{"compound": "Zn2LaSrSi2", "space_group": "P-3m1, No. 164", "system": "(10-10) facet, terminated by a half-occupied layer of SrLa over ZnSi", "method": "r2SCAN", "isotropic surface stress f (tensile positive) [N/m]": 0.5}
{"compound": "Nb3As", "space_group": "P42/n", "system": "(100) surface, ending in Nb over As", "method": "r2SCAN", "isotropic surface stress f (tensile positive) [N/m]": 0.8}